Computed values

| Crystal | Space group | System | Theory | Remark | Result |
|---|---|---|---|---|---|
| trigonal KHgInBr₆ | #149 | - | TASK | doubtful | harmonic average of the effective mass of holes over crystal directions 3.582 mₑ |
| monoclinic AgCd₂InS₄ | #8 | - | DFT (LDA) | - | mean atomic volume 24 A^3/atom |
| monoclinic RbPbCuCl₅ | #15 | - | r²SCAN+U+rVV10 | - | E_hull 92 meV per atom; mass density 3.66 g/cc; formation energy with SOC -1.258 eV/atom |
| monoclinic C₆H₁₂CaMnO₁₂ (111̄) | #15 | outermost layer H (out of CaCH₂O), subsurface O, HO (out of H₂O), H (out of H₂O), CaCHO (out of CaCH₂O) and HO, from the bulk band edges | r²SCAN+U+rVV10 | - | E_vac − E_VBM 5.8 eV |